Calculated properties

| Formula | Symmetry | System | Functional | Remark | Surface energy σ [J/m²] |
|---|---|---|---|---|---|
| (301)-oriented In₅Bi₃ surface | #140 | - | r²SCAN+rVV10 | - | 0.51 |
| (116)-oriented D023-ZrGa₃ surface | #139 | - | DFT-LDA | - | 1.45 |
| (130)-oriented Zr₃Si surface | #86 | - | r2SCAN meta-GGA | - | 1.99 |
| Ti4MoTe4 | I4/m | (110) surface | r²SCAN+rVV10 | - | 0.44 |
| (10-11)-oriented La₃CuGeS₇ surface | #173 | - | r2SCAN meta-GGA | may be polar | 0.73 |
| LiNbGa2 | P4/mmm | (111) surface | DFT (PBEsol) | - | 1.62 |
| (001)-oriented PbS₂ surface | #58 | thickness t = 10.9 Å | MS2 | doubtful: it includes the strain energy of another functional's geometry | 0.32 |
| (10-11)-oriented HfNi₆Si₆ surface | #191 | thickness t = 7.4 Å | SevenNet-0 (machine-learned potential) | - | 1.19 |
| (100)-oriented MgTe surface | #136 | thickness t = 15.5 Å | HSE06 hybrid DFT | - | 0.24 |
| (001)-oriented t-HfO₂ surface | - | terminated by O over Hf | r2SCAN meta-GGA | - | 1.43 |
| RhPd5 | Cmmm | (010) surface, 17.4 Å film | r2SCAN meta-GGA | - | 1.69 |
| (21-30)-oriented Ti₃Cr₃Ge₂Si surface | #189 | - | r2SCAN meta-GGA | - | 2.30 |
| (311)-oriented Fe₃Pd surface | #225 | - | r2SCAN meta-GGA | - | 2.19 |
| (101)-oriented Ag₂Se surface | #19 | terminated by 2 Ag over Ag | r2SCAN meta-GGA | - | 0.35 |
| La2MgTiO6 | P21/c | (111) surface | r2SCAN meta-GGA | perhaps lowered by a distortion | 1.21 |
| (031)-oriented Mo₂NF₃ surface | #38 | - | r²SCAN+U | may be polar | 0.64 |
| (2-30)-oriented Be₂Al₄GeSiN₈ surface | #1 | - | r2SCAN meta-GGA | may be polar | 2.29 |
| (111)-oriented Sr₄Mn₃O₁₀ surface | #64 | - | r²SCAN+U | - | 1.07 |
| Zr2Zn2In | P4/mbm | (310) surface | r2SCAN meta-GGA | - | 1.53 |
| (100)-oriented VCr₂Mn surface | #139 | thickness t = 4.0 Å | HSE06 hybrid DFT | doubtful: it includes the strain energy of another functional's geometry | 3.57 |
| (100)-oriented RhNiP surface | #129 | thickness t = 3.5 Å | DFT (PBEsol) | - | 1.91 |
| (0001)-oriented ZrTiMn₄ surface | #160 | - | r2SCAN meta-GGA | - | 2.04 |
| (010)-oriented K₃BiO surface | #8 | - | r²SCAN+rVV10 | - | 0.37 |
| (111)-oriented Ti₂AlSi₃ surface | #38 | - | r²SCAN+rVV10 | - | 2.06 |